We ran r2SCAN+rVV10 with HSE06 band edges on the rock-salt LiI (110)/cubic Ca<sub>3</sub>BiN (110) heterointerface and found that its valence band offset of LiI with respect to Ca<sub>3</sub>BiN is -3.60 eV and its conduction band offset of LiI with respect to Ca<sub>3</sub>BiN is 0.658 eV.
When triclinic Sr<sub>2</sub>Zn<sub>7</sub>F<sub>18</sub> (space group P-1) is calculated with DFT-r2SCAN, the zinc 3d occupation number per atom is 10, the Zn 3d-band center vs. VBM (occupied states) is -2.86 eV, the fluorine 2p occupation number per atom is 5.8 and the F 2p-band center vs. VBM (occupied states) is -2.64 eV.
We ran r2SCAN+rVV10 on orthorhombic EuBrCl (space group Pnma) and found that its shear elastic modulus is 20.5 GPa, its elastic modulus (E) is 53.0 GPa, its Poisson's ratio σ is 0.30, its density is 5.65 g/cc, its bulk modulus is 43.1 GPa and its universal anisotropic index is 0.34.
We ran DFT-r2SCAN on cubic AmHg<sub>2</sub>Cd (space group Fm-3m) and found that its cadmium 4d occupation number per atom is 10 and its barycentre of the filled part of the Cd 4d band referenced to the Fermi energy is -9.11 eV.
We ran r2SCAN+U+rVV10 on orthorhombic YVO<sub>3</sub>(001) (space group Pnma) and found that its surface energy γ is 1.9 J/m².
When orthorhombic GaAl<sub>3</sub>P<sub>3</sub>As (space group Pmm2) is calculated with DFT-PBEsol, the lowest q = 0 optical phonon frequency ν<sub>opt</sub> (minus sign if imaginary) is 82.55 1/cm, the Tr(κ<sub>L</sub>)/3 at 300 K is 37.95 W/(m·K) and the mean phonon thermal conductivity κ<sub>ph</sub> at 300 K, excluding phonon-isotope scattering is 38.47 W/(m·K).
We ran GW (G0W0 from PBEsol) on triclinic C<sub>2</sub>H<sub>8</sub>ClNOPb (space group P-1) and found that its computed E<sub>gap</sub> is 4.1 eV.
We ran DFT-r2SCAN on trigonal Ca<sub>6</sub>N<sub>3</sub>H<sub>2</sub>Br (space group P-3m1) and found that its energy above the convex hull is 6 meV atom⁻¹, its cohesive energy is 3.91 eV/atom and its density is 2.90 g/cc.
We ran DFT-r2SCAN on tetragonal La<sub>2</sub>Zn<sub>3</sub>Ga<sub>5</sub> (space group P-4m2) and found that its N_5d(E<sub>F</sub>) of La in states/(eV·La atom) is 0.44, its N_4f(E<sub>F</sub>) of La in states/(eV·La atom) is 0.11, its N_3d(E<sub>F</sub>) of Zn in states/(eV·Zn atom) is 0.010, its N_4s(E<sub>F</sub>) of Ga in states/(eV·Ga atom) is 0.048 and its N_4p(E<sub>F</sub>) of Ga in states/(eV·Ga atom) is 0.19.
We ran r2SCAN+rVV10 on the cubic TiRu (110)/cubic Fe<sub>4</sub>N (110) interface and found that its interface separation energy is 4.31 J/m², its shortest film–substrate distance is 2.39 angstrom and its work function difference (TiRu minus Fe<sub>4</sub>N) is 0.545 eV.
When amorphous Si91O9 at 2.122 g/cm³ is calculated with r2SCAN+rVV10 (remark: a learned potential made the glass), the Cahill-Pohl minimum thermal conductivity at 300 K is 0.97 W/(m·K), the Cahill-Pohl minimum thermal conductivity at high temperature is 1.1 W/(m·K), the longitudinal sound velocity is 7.10 km s⁻¹ and the transverse speed of sound is 4.33 km s⁻¹.
When orthorhombic Sc<sub>2</sub>C (space group Pnnm) is calculated with DFT-PBEsol (remark: doubtful), the intrinsic resistivity at 300 K is 160 uOhm cm.
When the Mg<sub>Zn</sub>–v<sub>Zn</sub> center in monoclinic InGaZnO<sub>4</sub> (space group P2/m) (ordered mixed crystal) is calculated with DFT-HSE06 (remark: the host may rearrange around Mg_Zn–v_Zn(+1); a lower state of Mg_Zn–v_Zn(+1) may be missing; the host may rearrange around v_Zn(+1); a lower state of v_Zn(+1) may be missing), the association energy (positive = bound) for Mg<sub>Zn</sub><sup>0</sup> + v<sub>Zn</sub><sup>+1</sup> → (Mg<sub>Zn</sub>–v<sub>Zn</sub>)<sup>+1</sup> is 0.06 eV.
When monoclinic Sc<sub>2</sub>SnSiO<sub>7</sub> (space group Cm) is calculated with HLE16, the average electronic part of the relative permittivity is 3.403 and the directionally averaged long-wavelength refractive index is 1.845.
We ran r2SCAN+rVV10 on monoclinic ZrTaS<sub>4</sub> (space group P2/m) and found that its electric field gradient V<sub>zz</sub> at Zr is -3.39 ×10²¹ V/m², its zirconium electric field gradient (EFG) asymmetry parameter is 0.37, its modulus of the zirconium nuclear quadrupole coupling e²Qq/h is 14.4 MHz, its highest-frequency Zr NQR line is 4.21 MHz, its electric field gradient V<sub>zz</sub> at Ta is -12.8 ×10²¹ V/m² and its tantalum electric field gradient (EFG) asymmetry parameter is 0.49.
We ran DFT-r2SCAN on orthorhombic Nb<sub>12</sub>PdAl<sub>3</sub> (space group Pmmm) and found that its shear elastic modulus is 64.7 GPa, its elastic modulus (E) is 173 GPa, its Poisson's ratio σ is 0.33, its density is 7.78 g/cc, its bulk modulus is 174 GPa and its universal anisotropic index is 0.41.